Simulation summary

* NaIrS2 (space group R-3m): r²SCAN volume of the unit cell (hexagonal axes) 213.0 Å³, number of formula units Z 3
* Cs2KRhF6 (space group Fm-3m): r2SCAN+rVV10 volume of the unit cell 725.2 Å³, number of atoms in the cell 40
* SbB3N4 (space group Pmm2): PBE+D3(BJ) volume of the unit cell 102.7 Å³, number of formula units Z 1
* FeIr4 (space group R-3m): r2SCAN+rVV10 volume of the unit cell (hexagonal axes, Z = 3) 206.1 Å³, volume per atom 13.74 Å³
* Sc3CuZnCd2Si2 (space group Amm2): r²SCAN volume of the unit cell (18 atoms) 320.9 Å³
* EuPd2Si2 (space group I4/mmm): GGA-PBE volume of the unit cell 179.9 Å³, number of formula units Z 2
* NaHf2VF11 (space group C2/m): r2SCAN+U volume of the unit cell 430.2 Å³, number of formula units Z 2
* HgMnSSe (space group P3m1): WC (remark: not the ground state) volume of the unit cell 101.8 Å³, number of atoms in the cell 4